We ran r²SCAN+rVV10 on Cs₃Sc₂PuTe₆ (C2/m) and found that its average Bader volume of Cs is 39.3 Å3, its average Bader volume of Sc is 12.3 Å3, its average Bader volume of Pu is 23.4 Å3 and its average Bader volume of Te is 46.9 Å3.
When In₂GaB₆ (R3̄m) is calculated with HSE, the wavenumber of the lowest-lying optical phonon at the Brillouin zone centre (negative if imaginary) is -44.09 1/cm.
We ran r²SCAN with HSE06 band edges on a native selenium interstitial in wurtzite BeSe (P6₃mc) (remark: further charges may be stable) and found that its (+2/+1) level relative to the valence band maximum is 0.27 eV, its (+2/+1) level's depth below the conduction band minimum is 3.85 eV, its (+1/0) level relative to the valence band maximum is 0.56 eV, its (+1/0) level's depth below the conduction band minimum is 3.56 eV, its (0/−2) level relative to the valence band maximum is 2.96 eV and its (0/−2) level's depth below the conduction band minimum is 1.16 eV.
We ran HSE on MnNbO₄ (C2/m) and found that its largest magnitude of the magnetisation integrated over one Mn-centred atomic sphere is 3.31 μ_B.